Compound, Symmetry, measured, Theory, Remark, Result
NiGe(BO3)2, "R-3, #148", -, r²SCAN+U, -, "ω_max 1407 cm^-1; ωLO,max at Γ 1407 cm^-1; DOS-weighted average phonon frequency ωav 570 cm^-1; Debye temperature from the mean lattice vibrational frequency 1094 K; width of the widest forbidden frequency range between phonon bands 272 cm^-1; zero-point vibrational energy (ZPVE) 106.1 meV/atom"
MnV(PO4)2F2, "P-1, #2", -, r²SCAN+U, -, "ω_max 1212 cm^-1; ωLO,max at Γ 1191 cm^-1; DOS-weighted average phonon frequency ωav 473 cm^-1; Debye temperature from the mean lattice vibrational frequency 908 K; width of the widest forbidden frequency range between phonon bands 185 cm^-1; zero-point vibrational energy (ZPVE) 88.0 meV/atom"
SrCaCr2O8, I-4m2, -, DFT (r2SCAN), -, "ω_max 1022 cm^-1; ωLO,max at Γ 1022 cm^-1; DOS-weighted average phonon frequency ωav 392 cm^-1; Debye temperature from the mean lattice vibrational frequency 752 K; width of the widest forbidden frequency range between phonon bands 409 cm^-1; zero-point vibrational energy (ZPVE) 72.9 meV/atom"
Y2NCl3, Pbcn, -, DFT (r2SCAN), -, ω_max 636 cm^-1; DOS-weighted average phonon frequency ωav 218 cm^-1; Debye temperature from the mean lattice vibrational frequency 419 K; width of the widest forbidden frequency range between phonon bands 89 cm^-1; zero-point vibrational energy (ZPVE) 40.6 meV/atom; specific heat cv at 298 K 0.447 J/g·K
K2Li14Zr3O14, "Immm, #71", -, DFT (r2SCAN), -, "ω_max 780 cm^-1; ωLO,max at Γ 760 cm^-1; DOS-weighted average phonon frequency ωav 391 cm^-1; Debye temperature from the mean lattice vibrational frequency 749 K; width of the widest forbidden frequency range between phonon bands 0 cm^-1; zero-point vibrational energy (ZPVE) 72.6 meV/atom"
ordered Hg0.5Cd0.5S, "P3m1, #156", -, r²SCAN+rVV10, -, "ω_max 298 cm^-1; ωLO,max at Γ 297 cm^-1; DOS-weighted average phonon frequency ωav 161 cm^-1; Debye temperature from the mean lattice vibrational frequency 309 K; width of the widest forbidden frequency range between phonon bands 60 cm^-1; zero-point vibrational energy (ZPVE) 30.0 meV/atom"
LaSc3S6, "P21/m, #11", -, DFT (r2SCAN), -, "ω_max 392 cm^-1; ωLO,max at Γ 392 cm^-1; DOS-weighted average phonon frequency ωav 212 cm^-1; Debye temperature from the mean lattice vibrational frequency 407 K; width of the widest forbidden frequency range between phonon bands 0 cm^-1; zero-point vibrational energy (ZPVE) 39.5 meV/atom"
NbP2S8, "P-4n2, #118", -, DFT (r2SCAN), -, "ω_max 659 cm^-1; ωLO,max at Γ 655 cm^-1; DOS-weighted average phonon frequency ωav 281 cm^-1; Debye temperature from the mean lattice vibrational frequency 539 K; width of the widest forbidden frequency range between phonon bands 63 cm^-1; zero-point vibrational energy (ZPVE) 52.2 meV/atom"
NaLaCoWO6, P21, -, r²SCAN+U, -, "ω_max 891 cm^-1; ωLO,max at Γ 888 cm^-1; DOS-weighted average phonon frequency ωav 322 cm^-1; Debye temperature from the mean lattice vibrational frequency 618 K; width of the widest forbidden frequency range between phonon bands 25 cm^-1; zero-point vibrational energy (ZPVE) 59.9 meV/atom"
CaNiCoF6, "P42nm, #102", -, r²SCAN+U, -, "ω_max 527 cm^-1; ωLO,max at Γ 524 cm^-1; DOS-weighted average phonon frequency ωav 263 cm^-1; Debye temperature from the mean lattice vibrational frequency 505 K; width of the widest forbidden frequency range between phonon bands 0 cm^-1; zero-point vibrational energy (ZPVE) 48.9 meV/atom"
KSbO3, R-3, -, DFT (r2SCAN), -, "ω_max 671 cm^-1; ωLO,max at Γ 671 cm^-1; DOS-weighted average phonon frequency ωav 348 cm^-1; Debye temperature from the mean lattice vibrational frequency 667 K; width of the widest forbidden frequency range between phonon bands 89 cm^-1; zero-point vibrational energy (ZPVE) 64.6 meV/atom"
Sr2TbRuO6, P21/c, -, DFT (r2SCAN), -, ω_max 758 cm^-1; DOS-weighted average phonon frequency ωav 302 cm^-1; Debye temperature from the mean lattice vibrational frequency 579 K; width of the widest forbidden frequency range between phonon bands 107 cm^-1; zero-point vibrational energy (ZPVE) 56.1 meV/atom; specific heat cv at 298 K 0.383 J/g·K
BiInS, "C2/m, #12", -, r²SCAN+rVV10, -, "ω_max 280 cm^-1; ωLO,max at Γ 273 cm^-1; DOS-weighted average phonon frequency ωav 136 cm^-1; Debye temperature from the mean lattice vibrational frequency 261 K; width of the widest forbidden frequency range between phonon bands 43 cm^-1; zero-point vibrational energy (ZPVE) 25.3 meV/atom"
wulfenite (PbMoO4), I41/a, "Debye temperature 190 K (scheelite, from elastic constants)", DFT (r2SCAN), -, "ω_max 895 cm^-1; ωLO,max at Γ 893 cm^-1; DOS-weighted average phonon frequency ωav 328 cm^-1; Debye temperature from the mean lattice vibrational frequency 629 K; width of the widest forbidden frequency range between phonon bands 356 cm^-1; zero-point vibrational energy (ZPVE) 61.0 meV/atom"
bismuth oxytelluride (Bi2O2Te), "I4/mmm, #139", -, DFT (r2SCAN), "may be too low, without LO-TO splitting", ω_max 477 cm^-1
Cd4Be3Si3O12S, "P-43n, #218", -, DFT (r2SCAN), -, ω_max 1023 cm^-1; DOS-weighted average phonon frequency ωav 464 cm^-1; Debye temperature from the mean lattice vibrational frequency 891 K; width of the widest forbidden frequency range between phonon bands 98 cm^-1; zero-point vibrational energy (ZPVE) 86.3 meV/atom; specific heat cv at 298 K 0.484 J/g·K
MgFe2PdO6, "R3, #146", -, r²SCAN+U, -, "ω_max 671 cm^-1; ωLO,max at Γ 640 cm^-1; DOS-weighted average phonon frequency ωav 380 cm^-1; Debye temperature from the mean lattice vibrational frequency 729 K; width of the widest forbidden frequency range between phonon bands 32 cm^-1; zero-point vibrational energy (ZPVE) 70.6 meV/atom"
NdZnAsO, "P4/nmm, #129", -, DFT (r2SCAN), -, "ω_max 554 cm^-1; ωLO,max at Γ 542 cm^-1; DOS-weighted average phonon frequency ωav 205 cm^-1; Debye temperature from the mean lattice vibrational frequency 393 K; width of the widest forbidden frequency range between phonon bands 78 cm^-1; zero-point vibrational energy (ZPVE) 38.1 meV/atom"
potassium lutetium diphosphate (KLuP2O7), "P21/c, #14", -, DFT (r2SCAN), -, "ω_max 1243 cm^-1; ωLO,max at Γ 1243 cm^-1; DOS-weighted average phonon frequency ωav 462 cm^-1; Debye temperature from the mean lattice vibrational frequency 886 K; width of the widest forbidden frequency range between phonon bands 152 cm^-1; zero-point vibrational energy (ZPVE) 85.9 meV/atom"
AuGeSiP3, Cm, -, DFT (r2SCAN), "may be too low, without LO-TO splitting", ω_max 495 cm^-1
CaCN2, R-3m, -, DFT (r2SCAN), -, "ω_max 2222 cm^-1; ωLO,max at Γ 2221 cm^-1; DOS-weighted average phonon frequency ωav 550 cm^-1; Debye temperature from the mean lattice vibrational frequency 1054 K; width of the widest forbidden frequency range between phonon bands 716 cm^-1; zero-point vibrational energy (ZPVE) 102.2 meV/atom"
T′-lanthanum cuprate, -, "La2CuO4 (Cmce): Debye temperature 460 K (calorimetric, from T^3 term, low-temperature specific heat)", DFT (r2SCAN), -, "ω_max 566 cm^-1; ωLO,max at Γ 541 cm^-1; DOS-weighted average phonon frequency ωav 268 cm^-1; Debye temperature from the mean lattice vibrational frequency 515 K; width of the widest forbidden frequency range between phonon bands 0 cm^-1; zero-point vibrational energy (ZPVE) 49.9 meV/atom"
Cs2YbCl4, "I4/mmm, #139", -, r²SCAN+rVV10, -, "ω_max 288 cm^-1; ωLO,max at Γ 278 cm^-1; DOS-weighted average phonon frequency ωav 103 cm^-1; Debye temperature from the mean lattice vibrational frequency 197 K; width of the widest forbidden frequency range between phonon bands 56 cm^-1; zero-point vibrational energy (ZPVE) 19.1 meV/atom"
Pr3Au3Bi4, "I-43d, #220", -, r²SCAN+rVV10, -, ω_max 140 cm^-1; DOS-weighted average phonon frequency ωav 89 cm^-1; Debye temperature from the mean lattice vibrational frequency 170 K; width of the widest forbidden frequency range between phonon bands 0 cm^-1; zero-point vibrational energy (ZPVE) 16.5 meV/atom; specific heat cv at 298 K 0.133 J/g·K